LaCo<sub>2</sub>Ga intermetallic in Pmma by r2SCAN meta-GGA → electric field gradient (EFG) V<sub>zz</sub> at lanthanum nuclei 0.87 ×10²¹ V/m², (V<sub>xx</sub> − V<sub>yy</sub>)/V<sub>zz</sub> at the La site 0.86, La quadrupolar coupling constant C<sub>Q</sub> (absolute value) 4.33 MHz, highest-frequency La NQR line 0.855 MHz, electric field gradient (EFG) V<sub>zz</sub> at gallium nuclei -2.78 ×10²¹ V/m², (V<sub>xx</sub> − V<sub>yy</sub>)/V<sub>zz</sub> at the Ga site 0.56